DFT results

formula; symmetry; method; volume [Å3/atom]
Zn₂Cu₅Ce₂; R3̄m, rhombohedral; DFT (r2SCAN); 16.5